DFT results

MgTe (I4/m) | r²SCAN+rVV10 (remark: elastically unstable) | stiffness coefficient c11: 39.5 GPa | stiffness coefficient c12: 28.3 GPa | stiffness coefficient c13: 15.9 GPa | stiffness coefficient c33: 38.7 GPa | stiffness coefficient c44: 6.1 GPa | stiffness coefficient c66: -2.0 GPa
La2S5 (P42/mnm) | r²SCAN+rVV10 | ΔHf: -1.78 eV atom⁻¹
glassy silicon oxynitride (N/(N+O) = 0.55) | r²SCAN+rVV10 (remark: a learned potential made the glass; this method failed its lab check; its conductivities tend to be low) | κAF at 100 K: 0.467 W m-1 K-1 | κAF at 150 K: 0.733 W m-1 K-1 | κAF at 200 K: 0.935 W m-1 K-1 | κAF at 250 K: 1.09 W m-1 K-1 | κAF at 400 K: 1.36 W m-1 K-1 | κAF at 500 K: 1.46 W m-1 K-1
Sc2Zr4Ga3C3 (C2/c) | DFT (r2SCAN) | Sc 3d PDOS at EF (states/eV/Sc atom): 0.49 | Zr 4d PDOS at EF (states/eV/Zr atom): 0.48 | Ga 4s PDOS at EF (states/eV/Ga atom): 0.022 | Ga 4p PDOS at EF (states/eV/Ga atom): 0.20 | C 2p PDOS at EF (states/eV/C atom): 0.074